CsZnSbTe3 (Cmcm)
functional: r2SCAN+rVV10
E above hull: 0.0 meV per atom
E_coh: 2.75 eV/atom
D(E_F): 0.03 per eV per atom
unrenormalized Sommerfeld coefficient γ_0: 0.48 mJ/(mol K²)
density: 5.53 g/cm3
spin-orbit-corrected formation energy per atom: -0.614 eV/atom

Co-Pd compound Co₇Pd (No. 187)
functional: r2SCAN
E above hull: 60 meV per atom
E_coh: 4.59 eV/atom
D(E_F): 0.84 per eV per atom
unrenormalized Sommerfeld coefficient γ_0: 15.76 mJ/(mol K²)
density: 9.54 g/cm3

hafnium titanium gallium carbide HfTi₂GaC (No. 123)
functional: r2SCAN
E above hull: 109 meV per atom
E_coh: 5.89 eV/atom
D(E_F): 0.53 per eV per atom
unrenormalized Sommerfeld coefficient γ_0: 6.20 mJ/(mol K²)
density: 7.69 g/cm3
spin-orbit-corrected formation energy per atom: -0.653 eV/atom

potassium barium iridium oxide K₃Ba₃IrO₈ (No. 166)
functional: r2SCAN
E above hull: 72 meV per atom
E_coh: 4.42 eV/atom
D(E_F): 0.64 per eV per atom
unrenormalized Sommerfeld coefficient γ_0: 22.6 mJ/(mol K²)
density: 4.69 g/cm3
spin-orbit-corrected formation energy per atom: -1.865 eV/atom

MoMnCo4 (F-43m)
functional: r2SCAN
E above hull: 130 meV per atom
E_coh: 4.57 eV/atom
D(E_F): 0.92 per eV per atom
unrenormalized Sommerfeld coefficient γ_0: 13.02 mJ/(mol K²)
density: 8.88 g/cm3

hafnium aluminum oxide Hf₃AlO (No. 63)
functional: r2SCAN
E above hull: 54 meV per atom
E_coh: 6.41 eV/atom
D(E_F): 0.47 per eV per atom
unrenormalized Sommerfeld coefficient γ_0: 5.60 mJ/(mol K²)
density: 11.66 g/cm3
spin-orbit-corrected formation energy per atom: -1.310 eV/atom

Hf5MoIn2 (I4/mmm)
functional: r2SCAN
E above hull: 85 meV per atom
E_coh: 5.42 eV/atom
D(E_F): 0.64 per eV per atom
unrenormalized Sommerfeld coefficient γ_0: 12.16 mJ/(mol K²)
density: 12.11 g/cm3
spin-orbit-corrected formation energy per atom: -0.147 eV/atom

silver protactinium fluoride Ag₄PaF₁₀ (No. 87)
functional: r2SCAN
E above hull: 17 meV per atom
E_coh: 4.14 eV/atom
D(E_F): 0.76 per eV per atom
unrenormalized Sommerfeld coefficient γ_0: 27.0 mJ/(mol K²)
density: 6.44 g/cm3
spin-orbit-corrected formation energy per atom: -2.370 eV/atom

Y-Rh-Al compound YRhAl₂ (No. 63)
functional: r2SCAN
E above hull: 13 meV per atom
E_coh: 5.07 eV/atom
D(E_F): 0.61 per eV per atom
unrenormalized Sommerfeld coefficient γ_0: 5.72 mJ/(mol K²)
density: 5.42 g/cm3

BaCuAlSi2 (I-4m2)
functional: r2SCAN
E above hull: 55 meV per atom
E_coh: 4.09 eV/atom
D(E_F): 0.19 per eV per atom
unrenormalized Sommerfeld coefficient γ_0: 2.20 mJ/(mol K²)
density: 4.75 g/cm3

CsCuUS4 (P21/m)
functional: r2SCAN+rVV10
E above hull: 61 meV per atom
E_coh: 4.55 eV/atom
D(E_F): 0.27 per eV per atom
unrenormalized Sommerfeld coefficient γ_0: 4.41 mJ/(mol K²)
density: 5.57 g/cm3
spin-orbit-corrected formation energy per atom: -1.243 eV/atom

Ta2Fe5SiB2 (P4/mbm)
functional: r2SCAN
E above hull: 96 meV per atom
E_coh: 5.98 eV/atom
D(E_F): 0.29 per eV per atom
unrenormalized Sommerfeld coefficient γ_0: 6.9 mJ/(mol K²)
density: 10.95 g/cm3
spin-orbit-corrected formation energy per atom: -0.355 eV/atom

PbNiAtO6 (P312)
functional: r2SCAN+U
E above hull: 93 meV per atom
D(E_F): 0.13 per eV per atom
unrenormalized Sommerfeld coefficient γ_0: 2.79 mJ/(mol K²)
density: 8.29 g/cm3
spin-orbit-corrected formation energy per atom: -0.626 eV/atom

Sc-Mg compound ScMg₁₂ (No. 139)
functional: r2SCAN
E above hull: 56 meV per atom
E_coh: 1.84 eV/atom
D(E_F): 0.42 per eV per atom
unrenormalized Sommerfeld coefficient γ_0: 12.9 mJ/(mol K²)
density: 1.86 g/cm3

Sc-W-Mo compound ScWMo₂ (No. 44)
functional: r2SCAN
E above hull: 122 meV per atom
E_coh: 5.70 eV/atom
D(E_F): 0.79 per eV per atom
unrenormalized Sommerfeld coefficient γ_0: 7.40 mJ/(mol K²)
density: 10.48 g/cm3
spin-orbit-corrected formation energy per atom: 0.123 eV/atom

Ba-Pt-Al compound BaPtAl₉ (No. 194)
functional: r2SCAN
E above hull: 7 meV per atom
E_coh: 4.03 eV/atom
D(E_F): 0.25 per eV per atom
unrenormalized Sommerfeld coefficient γ_0: 6.6 mJ/(mol K²)
density: 4.53 g/cm3
spin-orbit-corrected formation energy per atom: -0.385 eV/atom